At the r2SCAN+rVV10 with HSE06 band edges level, F on Te's site in Cd2TeSe in P-4m2 (in the growth that favours it most) shows an E$_f$(q = +1, E$_F$ = E$_{VBM}$) of 0.22 eV and an E$_f$(q = -1, E$_F$ = E$_{VBM}$) of 2.45 eV.